DFT results

Compound  Symmetry  Theory  Remark  ΔH_mix relative to NaI (Fm-3m) and NaH (Fm-3m) [meV atom⁻¹]
Na2HI  P4/mmm, tetragonal  PET-OMAD-S (machine-learned potential)  doubtful: the cell and its end members may not have kept one structure  177.5